According to r²SCAN, NaGeTeO5 in C2/c has a total solar absorptance of an opaque surface of 78 %, a daylight transmission at 10 nm thickness of 97 %, a hyperbolic spectral bandwidth Δ(ħω) of 1.13 eV and a mean interband ε″ (800–2500 nm) of 3.3.

At the r²SCAN level, BaSrPdPt in Amm2 shows a total solar absorptance of an opaque surface of 54 %, a daylight transmission at 10 nm thickness of 36 %, a hyperbolic spectral bandwidth Δ(ħω) of 0.00 eV and a mean interband ε″ (800–2500 nm) of 24.